Simulation summary

| Formula | Space group | Theory | Remark | Result |
|---|---|---|---|---|
| NiZn3 | I4/mmm | MACE-MPA-0 (machine-learned potential) | - | volume of the unit cell (Z = 2) 104.7 Å³ |
| B2 YRh | Pm-3m | PET-OMat-S (machine-learned potential) | - | volume of the conventional unit cell 40.42 Å³; number of atoms in the cell 2 |
| Zr2Br3Cl5 | P1 | PBE+D3(BJ) | - | cell volume (10 atoms) 293.4 Å³ |
| Mg3ZnO4 | Cmmm | rigid-ion Morse (force field) | - | cell volume V 150.5 Å³; number of formula units Z 2 |
| gamma-MoC | - | r²SCAN | - | volume of the conventional unit cell (2 atoms) 20.66 Å³ |
| LiCa3 | Pm-3m | PBEsol | - | unit-cell volume (4 atoms) 145.1 Å³ |
| LuScSi2O7 | C2 | PBEsol | - | unit cell volume 262.0 Å³; number of atoms in the cell 22 |
| Sn3Si3C2Ge4 | Pmm2 | PBEsol | - | unit cell volume 238.6 Å³; number of formula units Z 1 |
| MgSc2B6 | P6/mmm | PET-MAD-S 1.6 (machine-learned potential) | - | volume of the unit cell (9 atoms) 88.81 Å³ |
| K2MgCdAs2 | P-4m2 | r²SCAN+rVV10 | - | unit cell volume (6 atoms) 159.5 Å³ |
| BaZnLa2O5 | Immm | r²SCAN+D3(BJ)-ATM | - | volume of the conventional unit cell (18 atoms) 280.2 Å³; volume per atom 15.57 Å³ |
| Sr2CaMnO6 | Pm | r²SCAN+U | - | conventional cell volume (Z = 2) 267.8 Å³ |
| TiTa2Ru3 | P4/mmm | PBEsol | - | unit-cell volume 89.94 Å³; number of formula units Z 1 |
| BaCa2PtAu3 | Imm2 | PBE | - | cell volume 369.7 Å³; number of formula units Z 2 |
| RbMnBr3 | P6_3/mmc | r²SCAN+rVV10 | - | conventional cell volume 302.0 Å³; number of formula units Z 2 |
| Te7O6F30 | R-3 | r²SCAN+rVV10 | - | unit cell volume (hexagonal axes) 1698 Å³; number of atoms in the cell 129 |
| RbLaO2 | R-3m | PBE | - | unit cell volume (hexagonal axes, Z = 3) 242.3 Å³; volume per atom 20.19 Å³ |
| HgSnSe | P3m1 | PBEsol | - | cell volume (3 atoms) 78.81 Å³; volume per atom 26.27 Å³ |
| Li4Sr3Si2N6 | C2/m | r²SCAN+rVV10 | - | conventional cell volume (30 atoms) 362.7 Å³ |
| Au2InSn2Si3 | P3m1 | r²SCAN | - | cell volume (Z = 2) 368.0 Å³ |
| CdPd5AlGa | I4mm | PET-OMat-S (machine-learned potential) | - | unit cell volume 248.6 Å³; number of atoms in the cell 16 |
| BiSc2SbSe2Te4 | Pm | PBE | - | cell volume V 325.1 Å³; number of formula units Z 1 |
| TiCrC2 | P6_3/mmc | PBEsol | - | unit cell volume (8 atoms) 70.96 Å³ |
| La2C2Te | C2/c | r²SCAN | - | unit-cell volume 480.4 Å³; number of atoms in the cell 20 |
| Cd4ZnGa | P4/mmm | rev-vdW-DF2 | - | unit cell volume 123.7 Å³; number of atoms in the cell 6 |
| Nd3SrN | Pm-3m | r²SCAN | doubtful: the run may have ended in a false, metastable or unconverged electronic or spin state | unit cell volume (Z = 1) 145.7 Å³ |
| Ba2MgCd3Sb4 | C222 | MACE-MPA-0 (machine-learned potential) | - | cell volume 641.9 Å³; number of atoms in the cell 20 |
| Rb2UWSb2O12 | Pmc21 | r²SCAN | - | volume of the unit cell (Z = 2) 587.5 Å³; volume per atom 16.32 Å³ |
| AuNa2Ag | I-4m2 | r²SCAN | - | unit cell volume (Z = 2) 160.9 Å³ |
| Ni3Sn-type LaAl3 | - | r²SCAN | - | volume of the unit cell (8 atoms) 179.4 Å³; volume per atom 22.42 Å³ |
| AgHg2GaSe4 | Ama2 | r²SCAN | - | cell volume (Z = 4) 871.0 Å³ |
| MnCo4Al2Ga | Pmmm | r²SCAN | doubtful | cell volume 92.67 Å³; number of formula units Z 1 |